V(PO4)(OH) (P-1, no. 2)
functional: r2SCAN+U
electron density of states mass: 3.5 m_e
effective density of conduction states at 300 K: 1.6e+20 per cm³
distance to the next conduction band of its spin: 0.06 eV
distance to the conduction bottom of the other spin: 0.82 eV
hole mass: 4.4 m_e
hole density of states mass: 3.3 m_e

Na2Ta2SeS3 (P3m1, no. 156)
functional: r2SCAN
electron density of states mass: 1.9 m_e
effective density of conduction states at 300 K: 6.5e+19 per cm³
distance to the next conduction band: 0.67 eV
hole mass: 0.64 m_e
hole density of states mass: 0.65 m_e
effective density of valence states at 300 K: 1.3e+19 per cm³

Cu2ZnSiSe2S2 (C2, no. 5)
functional: r2SCAN
electron density of states mass: 0.19 m_e
effective density of conduction states at 300 K: 2.1e+18 per cm³
distance to the next conduction band: 0.73 eV
hole mass: 0.94 m_e
hole density of states mass: 1.7 m_e
effective density of valence states at 300 K: 5.5e+19 per cm³

NiAu2GeO4 (P2/m, no. 10)
functional: r2SCAN+U
electron density of states mass: 0.57 m_e
effective density of conduction states at 300 K: 1.1e+19 per cm³
distance to the next conduction band of its spin: 1.37 eV
hole mass: 0.64 m_e
hole density of states mass: 0.89 m_e
effective density of valence states at 300 K: 2.1e+19 per cm³

SrGeOS2 (P212121)
functional: r2SCAN
electron density of states mass: 0.45 m_e
effective density of conduction states at 300 K: 7.6e+18 per cm³
distance to the next conduction band: 0.42 eV
hole mass: 2.9 m_e
hole density of states mass: 2.6 m_e
effective density of valence states at 300 K: 1.1e+20 per cm³

AgAlTeSe (I212121, no. 24)
functional: r2SCAN+rVV10
electron density of states mass: 0.17 m_e
effective density of conduction states at 300 K: 1.8e+18 per cm³
distance to the next conduction band: 1.13 eV
hole mass: 0.97 m_e
hole density of states mass: 1.7 m_e
effective density of valence states at 300 K: 5.4e+19 per cm³

Hf3Ni4Sb2As2 (I-42m, no. 121)
functional: r2SCAN
electron density of states mass: 0.46 m_e
effective density of conduction states at 300 K: 7.9e+18 per cm³
distance to the next conduction band: 0.14 eV
hole mass: 0.87 m_e
hole density of states mass: 2.5 m_e
effective density of valence states at 300 K: 1e+20 per cm³

BiCd2O2(AsO4) (Cmc21)
functional: r2SCAN
electron density of states mass: 1.2 m_e
effective density of conduction states at 300 K: 3.1e+19 per cm³
distance to the next conduction band: 1.22 eV
hole mass: 4.2 m_e
hole density of states mass: 7.8 m_e
effective density of valence states at 300 K: 5.4e+20 per cm³

K2CaAs2O7 (P21/c, no. 14)
functional: r2SCAN
electron density of states mass: 0.52 m_e
effective density of conduction states at 300 K: 9.4e+18 per cm³
distance to the next conduction band: 0.61 eV
hole mass: 11 m_e
hole density of states mass: 6.8 m_e
effective density of valence states at 300 K: 4.4e+20 per cm³

Ba2EuTaO6 (R-3, no. 148)
functional: r2SCAN
electron density of states mass: 4.3 m_e
effective density of conduction states at 300 K: 2.3e+20 per cm³
distance to the next conduction band of its spin: 3.20 eV
distance to the conduction bottom of the other spin: 3.05 eV
hole mass: 2.8 m_e
hole density of states mass: 3.4 m_e

Zr2ON2 (P1, no. 1)
functional: r2SCAN
electron density of states mass: 0.70 m_e
effective density of conduction states at 300 K: 1.5e+19 per cm³
distance to the next conduction band: 0.66 eV
hole mass: 2.5 m_e
hole density of states mass: 4.7 m_e
effective density of valence states at 300 K: 2.6e+20 per cm³

BaSb2S4 (Cmcm, no. 63)
functional: r2SCAN+rVV10
electron density of states mass: 0.43 m_e
effective density of conduction states at 300 K: 7.1e+18 per cm³
distance to the next conduction band: 0.07 eV
hole mass: 0.58 m_e
hole density of states mass: 0.94 m_e
effective density of valence states at 300 K: 2.3e+19 per cm³

Tl2CuZnF6 (I4/mmm, no. 139)
functional: r2SCAN
electron density of states mass: 19 m_e
effective density of conduction states at 300 K: 2.1e+21 per cm³
distance to the next conduction band of its spin: 2.55 eV
hole mass: 2.9 m_e
hole density of states mass: 3.2 m_e
effective density of valence states at 300 K: 1.5e+20 per cm³

FrCuInF6 (Imma)
functional: r2SCAN
electron density of states mass: 8.3 m_e
effective density of conduction states at 300 K: 6e+20 per cm³
distance to the next conduction band of its spin: 1.99 eV
hole mass: 17 m_e
hole density of states mass: 10 m_e
effective density of valence states at 300 K: 7.9e+20 per cm³

Pb2(CN2)Br2 (C2/m, no. 12)
functional: r2SCAN+rVV10
electron density of states mass: 1.5 m_e
effective density of conduction states at 300 K: 4.7e+19 per cm³
distance to the next conduction band: 0.56 eV
hole mass: 0.67 m_e
hole density of states mass: 0.88 m_e
effective density of valence states at 300 K: 2.1e+19 per cm³

Cs2HfI5Cl (I4mm, no. 107)
functional: r2SCAN+rVV10
electron density of states mass: 2.4 m_e
effective density of conduction states at 300 K: 9.6e+19 per cm³
distance to the next conduction band: 0.15 eV
hole mass: 1.1 m_e
hole density of states mass: 2.2 m_e
effective density of valence states at 300 K: 8.4e+19 per cm³